Computed values

crystal	space group	functional	result
hexagonal GaTi4N3	No. 194	r²SCAN	conventional cell volume 178.6 Å³; number of atoms in the cell 16
trigonal Sn2Ti2S7Se	No. 156	PBE+D3(BJ)	cell volume V 249.5 Å³; number of formula units Z 1; volume per atom 20.79 Å³
SrPd4Si2	P42/mnm	PET-OMAD-S (machine-learned potential)	volume of the unit cell (14 atoms) 231.7 Å³
tetragonal Sc3Rh5Si2	No. 127	r²SCAN	cell volume V 311.6 Å³; number of atoms in the cell 20